1. Mn1 S6 Ti2 (space group #12): r²SCAN+rVV10 unit cell volume 349.7 Å³, number of atoms in the cell 18
2. InNpCl5 (space group C2/c): r²SCAN+rVV10 unit cell volume 836.1 Å³, number of atoms in the cell 28
3. Cd1 K4 P2 (space group #166): r2SCAN unit cell volume (hexagonal axes, 21 atoms) 758.3 Å³, volume per atom 36.11 Å³
4. cubic BaZrO3 (space group Pm-3m): LDA unit cell volume 71.61 Å³, number of atoms in the cell 5
5. Co2 Ni1 Pd1 (space group #187): EAM (force field) unit cell volume 97.46 Å³, number of atoms in the cell 8
6. Mo1 Nb5 Sn2 (space group #115): r2SCAN unit cell volume (8 atoms) 145.8 Å³, volume per atom 18.23 Å³
7. ZrHS (space group P4/nmm): r2SCAN unit cell volume 86.40 Å³, number of atoms in the cell 6
8. Na2GeO2Te (space group P21): r2SCAN unit cell volume (Z = 2) 260.2 Å³
9. Al1 B1 In1 Sb3 (space group #8): HSE06 unit cell volume 326.5 Å³, number of formula units Z 2, volume per atom 27.21 Å³
10. rutile niobium dioxide (space group #136): PBE unit cell volume (Z = 2) 71.85 Å³, volume per atom 11.97 Å³
11. orthorhombic tridymite (silica) (space group #20): MACE-MPA-0 (machine-learned potential) unit cell volume (Z = 8) 379.2 Å³
12. germanium diselenide (space group #152): HSE06 unit cell volume 247.6 Å³, number of atoms in the cell 9
13. double perovskite La2NiMoO6: r2SCAN unit cell volume (Z = 2) 252.0 Å³, volume per atom 12.60 Å³
14. Cs2SnBr3Cl3 (space group Fmm2): LDA unit cell volume (36 atoms) 1091 Å³
15. ferroelectric sodium nitrite: PET-OMat-S (machine-learned potential) unit cell volume (8 atoms) 111.3 Å³
16. Co3 Ni1 (space group #65): r2SCAN unit cell volume 85.60 Å³, number of atoms in the cell 8
17. Ge4 O5 Sn1 (space group #12): PBEsol unit cell volume (20 atoms) 281.2 Å³
18. scandium phosphate (space group #82): PET-OMAD-S (machine-learned potential) unit cell volume 260.8 Å³, number of formula units Z 2
19. TaRu2 (space group I4/mmm): r2SCAN unit cell volume 92.28 Å³, number of atoms in the cell 6
20. RbKSr2Sb2 (space group P4mm): optB88-vdW unit cell volume 266.6 Å³, number of formula units Z 1
21. Ag2 Mg1 Zn10 (space group #69): r2SCAN unit cell volume (52 atoms) 820.6 Å³
22. Ge1 Hg1 S1 (space group #156): PBEsol unit cell volume (Z = 1) 66.06 Å³
23. Ti2Ta8Ir (space group C2/m): r2SCAN unit cell volume (Z = 2) 381.0 Å³
24. Al3 Ir1 Ni2 Y3 (space group #189): r2SCAN unit cell volume (9 atoms) 167.3 Å³, volume per atom 18.59 Å³